| Formula | Space group | Functional | Result |
|---|---|---|---|
| AlGa2NAs2 | Imm2 | GGA-PBEsol | volume of the unit cell (Z = 2) 216.1 Å³; volume per atom 18.01 Å³ |
| SiTe2Se2 | Pca21 | r2SCAN+rVV10 | cell volume (40 atoms) 1201 Å³; volume per atom 30.03 Å³ |
| Fe2Ni2PdPt3 | Pmmm | r²SCAN | unit cell volume (Z = 1) 107.7 Å³ |
| Mg3NF3 | Pm-3m | r2SCAN+rVV10 | cell volume V (Z = 1) 73.78 Å³ |
| ZnCdTe2 | R3m | bond-order (force field) | unit cell volume (hexagonal axes) 367.9 Å³; number of formula units Z 3 |
| AlCo2MnHo2 | Amm2 | GGA-PBE | unit cell volume (24 atoms) 400.6 Å³; volume per atom 16.69 Å³ |
| AuCaBa2 | Pmmn | PET-OMAD-S (machine-learned potential) | unit cell volume 339.1 Å³; number of atoms in the cell 8 |
| MnEuO3 | Pnma | r²SCAN | unit cell volume (20 atoms) 224.8 Å³ |
| Ge6SiO8 | F-43m | r²SCAN | conventional cell volume (60 atoms) 964.0 Å³; volume per atom 16.07 Å³ |
| V5TaC4 | C2/m | r²SCAN | conventional cell volume (20 atoms) 216.2 Å³ |
| Mo3InTe3 | P63/m | r2SCAN+rVV10 | unit-cell volume 354.8 Å³; number of formula units Z 2 |
| PbGe | R3m | GGA-PBEsol | unit cell volume (hexagonal axes) 946.4 Å³; number of formula units Z 15 |